intermetallic ScFe2Ga (space group Pmma, no. 51) by r²SCAN → n(Ga 4p) per atom summed over filled states 2.6, centroid of the occupied Ga 4p PDOS (EF = 0) -2.86 eV